DFT results

Q: What does DFT-PBE give for MgPa₂O₆ [P4₂/mnm]?
A: The formation energy is -3.37 eV/atom.

Task: estimate the GW (G0W0@r2SCAN) result for KSc₂F₇ [Cmmm].
Answer: computed band gap 10.94 eV